{"formula": "Sc₅MnPt₆", "sg": "Immm, orthorhombic", "xc": "DFT (r2SCAN)", "closest Sc–Pt contact distance [Å]": 2.78, "closest Mn–Pt contact distance [Å]": 2.84}
{"formula": "YNi₂Ge", "sg": "P6₃/mmc, hexagonal", "xc": "DFT (PBEsol)", "ρ(300 K) [μΩ cm]": 16}
{"formula": "SnWO₄ (010) grown on Al₅C₃N (0001)", "xc": "r2SCAN+rVV10 with HSE06 band edges", "valence band discontinuity ΔEv (positive if higher in SnWO₄) [eV]": -0.687, "conduction band discontinuity ΔEc (positive if higher in SnWO₄) [eV]": -1.21}
{"formula": "Sn₂Se₃", "sg": "Pnma, orthorhombic", "xc": "r2SCAN+rVV10", "bulk modulus divided by modulus of rigidity": 1.84, "longitudinal acoustic velocity [km/s]": 2.88, "vt [km/s]": 1.62, "average elastic wave velocity vm [km/s]": 1.80, "Debye temp. [K]": 179, "theoretical minimum κL [W/mK]": 0.38}
{"formula": "TiPtTe₄", "sg": "P3̄m1, trigonal", "xc": "r2SCAN+rVV10", "softest optical mode frequency at q = 0 (negative if unstable) [1/cm]": 28.81}
{"formula": "In₂CrS₄", "sg": "Imma, orthorhombic", "case": "at T = 300 K", "xc": "DFT (r2SCAN)", "median mean free path of heat carriers [nm]": 89, "median group velocity vg of the heat carriers [km/s]": 2.5, "median phonon scattering time for heat-carrying modes [ps]": 27}
{"formula": "alpha-BP₃N₆", "xc": "DFT (r2SCAN)", "formation energy per atom [eV atom⁻¹]": -0.6}
{"formula": "LiCuPa2S5", "sg": "Cmc21", "xc": "r2SCAN shifted to the HSE06 gap", "refractive index n along [100] at λ = 589 nm": 2.77, "index of refraction for b-polarized light (589 nm)": 3.51, "n (E ∥ c, λ = 589 nm)": 3.34}
{"formula": "Fe4Rh5Zn", "sg": "P4/mmm", "xc": "MACE-MPA-0 (machine-learned potential)", "bulk modulus B [GPa]": 191}
{"formula": "ZrVSb", "sg": "I4/mmm", "xc": "DFT (r2SCAN)", "N(EF) with SOC [per eV per atom]": 0.59}
{"formula": "Ba₇Ga₄Ge₉", "sg": "Fmm2, orthorhombic", "xc": "DFT (r2SCAN)", "orbital-resolved DOS at EF for Ba 5d (eV⁻¹ per Ba atom)": 0.49, "orbital-resolved DOS at EF for Ga 4s (eV⁻¹ per Ga atom)": 0.060, "orbital-resolved DOS at EF for Ga 4p (eV⁻¹ per Ga atom)": 0.18, "orbital-resolved DOS at EF for Ge 4s (eV⁻¹ per Ge atom)": 0.036, "orbital-resolved DOS at EF for Ge 4p (eV⁻¹ per Ge atom)": 0.27}
{"formula": "ScP₅", "sg": "P2₁/m, monoclinic", "case": "at T = 600 K", "xc": "DFT (r2SCAN)", "median mean free path of heat carriers [nm]": 18, "median group velocity vg of the heat carriers [km/s]": 3.6, "median phonon scattering time for heat-carrying modes [ps]": 5.0}
{"formula": "CePtGa", "sg": "Pnma, orthorhombic", "xc": "DFT (r2SCAN)", "Vzz(Ga) [×10²¹ V/m²]": 5.90, "η of the EFG at Ga": 0.33, "magnitude of the Ga quadrupole coupling constant [MHz]": 24.4, "frequency of the uppermost Ga NQR line [MHz]": 12.4}
{"formula": "cubic double perovskite Ba₂GdRuO₆", "xc": "DFT (r2SCAN)", "energy above the convex hull [meV/atom]": 0.0, "cohesive energy [eV atom⁻¹]": 5.85, "crystallographic density Dx [g/cc]": 7.02}
{"formula": "Ba₂ZrS₄ (001) grown on ZnSe (100)", "xc": "r2SCAN+rVV10 with HSE06 band edges", "valence band discontinuity ΔEv (positive if higher in Ba₂ZrS₄) [eV]": -0.944, "conduction band discontinuity ΔEc (positive if higher in Ba₂ZrS₄) [eV]": -1.92}
{"formula": "Y2Ir3ZnSi4", "sg": "P-4m2", "xc": "DFT (r2SCAN)", "CIELAB lightness": 76, "a* value": 2, "CIELAB yellow-blue coordinate b*": 12, "C* (CIELAB color)": 13}
{"formula": "SrIr₃Si₇", "sg": "R3̄c, rhombohedral", "xc": "DFT (r2SCAN)", "imaginary part of the dielectric constant due to interband transitions at 0.5 eV": 20, "imaginary part of the dielectric constant due to interband transitions at 0.75 eV": 19, "imaginary part of the dielectric constant due to interband transitions at 1 eV": 17, "imaginary part of the dielectric constant due to interband transitions at 1.25 eV": 9.7, "imaginary part of the dielectric constant due to interband transitions at 1.5 eV": 7.9, "imaginary part of the dielectric constant due to interband transitions at 2 eV": 14}
{"formula": "Hf₈Pd₃Cu", "sg": "P4/mmm, tetragonal", "xc": "DFT (r2SCAN)", "mean Bader charge on palladium atoms [e]": -1.49, "mean Bader charge on copper atoms [e]": -1.18}
{"formula": "CaCN₂", "sg": "R3̄m, rhombohedral", "case": "O_N", "xc": "DD-RSH-CAM", "transition level ε(0/+1) measured from the VBM [eV]": 4.14, "transition level ε(0/+1) measured down from the CBM [eV]": 2.11, "transition level ε(−1/0) measured from the VBM [eV]": 4.25, "transition level ε(−1/0) measured down from the CBM [eV]": 1.99}
{"formula": "P42/mnm MoO2(100) on Pm-3m Ca3BiN(110)", "xc": "r2SCAN+rVV10", "minimum interfacial distance [Å]": 2.27}
{"formula": "Ta₂MoCo₉(0001) slab", "sg": "P3̄m1, trigonal", "case": "thickness t = 6.2 Å", "xc": "EAM (force field)", "surface energy γ [J/m2]": 2.2}
{"formula": "La₃AgSiS₇", "sg": "P6₃, hexagonal", "case": "V_S, 6c (0.12, 0.59, 0.77)", "xc": "r2SCAN with HSE06 band edges", "remark": "further charges may be stable", "emission bandwidth at room temperature for electron capture by a center of charge +1 [eV]": 0.51}
{"formula": "CaMg₂Al₂N₄", "sg": "Cm, monoclinic", "xc": "DFT (r2SCAN)", "max. EO coefficient rij [pm/V]": 3.42, "largest EO figure of merit n³r [pm/V]": 36.8, "largest electro-optic n³r normalised to the permittivity along the field [pm/V]": 2.55}
{"formula": "Ca4Al6O12Te", "sg": "I-43m", "xc": "DFT (r2SCAN)", "formation energy per atom [eV atom⁻¹]": -3.2}
{"formula": "Y₆Ge₂Te₃S", "sg": "C2/m, monoclinic", "xc": "r2SCAN+rVV10", "N(EF) with SOC [per eV per atom]": 0.32}
{"formula": "BaMn₂As₂", "sg": "I4/mmm, tetragonal", "case": "at T = 600 K", "xc": "DFT (r2SCAN)", "median mean free path of heat carriers [nm]": 8.3, "median group velocity vg of the heat carriers [km/s]": 1.8, "median phonon scattering time for heat-carrying modes [ps]": 4.3}
{"formula": "Er(SeO3)Cl", "sg": "Pnma", "xc": "DFT (r2SCAN)", "F_vib including zero-point energy at 50 K [meV/atom]": 57, "F_vib including zero-point energy at 100 K [meV/atom]": 54, "F_vib including zero-point energy at 200 K [meV/atom]": 39, "F_vib including zero-point energy at 298 K [meV/atom]": 16, "F_vib including zero-point energy at 600 K [meV/atom]": -93, "F_vib including zero-point energy at 1000 K [meV/atom]": -294}
{"formula": "Li₄Ca₄Si₂S₅(011̄5) slab", "sg": "P3̄m1, trigonal", "xc": "DFT (r2SCAN)", "surface energy γ [J/m2]": 0.6}
{"formula": "CoMn₂O₆", "sg": "P3̄1m, trigonal", "xc": "r2SCAN+U+rVV10 shifted to the HSE06 gap", "E_onset (direct absorption, α = 1/μm) [eV]": 2.85, "calculated offset of the absorption onset above the band gap [eV]": 0.25, "E_onset (direct absorption, α = 10/μm) [eV]": 3.07, "coefficient of direct absorption for 589 nm light [per μm]": 0.00, "ideal solar conversion efficiency of a 0.5 micron thick PV cell without phonon-assisted absorption [%]": 5.6}
{"formula": "Ag2CuP4O12", "sg": "C2/c", "xc": "hybrid DFT (HSE06)", "electronic dielectric constant": 2.79, "refraction index": 1.67, "birefringence Δn": 0.021, "sub-bandgap reflectance": 0.063, "electronic dipole polarizability [Å³ per formula unit]": 21.7}
{"formula": "KH₂S₃", "sg": "P1̄, triclinic", "xc": "DFT (r2SCAN)", "formation energy per atom [eV atom⁻¹]": -0.5}
{"formula": "P63/mmc MoSe2(0001) on P-3m1 BaMg2As2(0001)", "xc": "r2SCAN+rVV10", "work of separation [J/m2]": 0.435, "minimum interfacial distance [Å]": 2.92, "dipole potential step across the interface [eV]": 0.354}